tetragonal Y<sub>2</sub>SnSe [I4<sub>1</sub>/amd]; r2SCAN+rVV10; 4d-projected electron count per Y site in the occupied bands 2.0; band center ε_4d − E<sub>F</sub> of occupied Y states -2.57 eV; 5s-projected electron count per Sn site in the occupied bands 1.4; band center ε_5s − E<sub>F</sub> of occupied Sn states -7.18 eV; 5p-projected electron count per Sn site in the occupied bands 3.2; band center ε_5p − E<sub>F</sub> of occupied Sn states -1.49 eV
WMoP2Sb2 [Cm]; DFT (PBEsol); bulk modulus 161 GPa
Mg<sub>0.0625</sub>Zn<sub>0.9375</sub>O/Mg<sub>0.25</sub>Cd<sub>0.125</sub>Zn<sub>0.625</sub>O interface on a (0001) ZnO substrate; HSE06 + spin-orbit coupling; band offset CBM(Mg<sub>0.25</sub>Cd<sub>0.125</sub>Zn<sub>0.625</sub>O) − CBM(Mg<sub>0.0625</sub>Zn<sub>0.9375</sub>O) -0.084 eV; theoretical band gap of Mg<sub>0.0625</sub>Zn<sub>0.9375</sub>O 2.606 eV; theoretical band gap of Mg<sub>0.25</sub>Cd<sub>0.125</sub>Zn<sub>0.625</sub>O 2.680 eV
wadsleyite (Mg<sub>2</sub>SiO<sub>4</sub>), indium substituting for silicon, substitution level 1/4; r2SCAN+D3(BJ)-ATM; total magnetization of the cell 1 Bohr magnetons; largest local magnetic moment (spin contribution) 0.589 Bohr magnetons
triclinic K<sub>2</sub>CdSb(SH)S<sub>3</sub> [P-1]; r2SCAN+rVV10; bulk modulus 23 GPa
orthorhombic Cs<sub>2</sub>PdF<sub>3</sub>Br [Amm2], -1.5% isotropic strain within the (001) plane; hybrid DFT (HSE06); mean atomic volume 27 Å³/atom
tetragonal Ni<sub>8</sub>Pt<sub>3</sub>Zn [P4/mmm]; DFT (PBEsol); crystal density 13.10 g/cc; DOS at the Fermi level 1.48 per eV per atom
YZnPO [R-3m], at 600 K; DFT (r2SCAN); median mean free path of heat carriers 30 nm; median phonon group velocity (heat-carrying modes) 3.2 km/s; thermal-conductivity-weighted median phonon lifetime 8.5 ps
monoclinic C<sub>28</sub>H<sub>18</sub>Br<sub>4</sub>CoF<sub>2</sub>N<sub>2</sub>O<sub>2</sub> [C2]; r2SCAN+rVV10; μ<sub>0M</sub> 0.054 T
trigonal SrZnPdF<sub>6</sub> [P312]; r2SCAN shifted to the HSE06 gap; energy at which direct absorption first reaches 1 per micrometre 4.73 eV; theoretical E<sub>onset</sub> − E<sub>g</sub> 0.58 eV; energy at which direct absorption first reaches 10 per micrometre 5.96 eV; 589 nm absorption coefficient due to k-conserving transitions 0.00 per μm; ideal solar cell efficiency for a 0.5 μm thick absorber with direct absorption only 0.0 %
YBi2FeO6 [R3]; r2SCAN+U; modulus of rigidity 26.3 GPa; modulus of elasticity 71.2 GPa; Poisson's ratio σ 0.35; crystal density 7.68 g/cc; incompressibility K 74.4 GPa; universal anisotropic index 4.0
LaMg2Ge [P4/mmm]; DFT (r2SCAN); 5d-projected electron count per La site in the occupied bands 2.9; band center ε_5d − E<sub>F</sub> of occupied La states -1.83 eV; 4f-projected electron count per La site in the occupied bands 0.1; band center ε_4f − E<sub>F</sub> of occupied La states -1.13 eV; 4s-projected electron count per Ge site in the occupied bands 1.5; band center ε_4s − E<sub>F</sub> of occupied Ge states -8.09 eV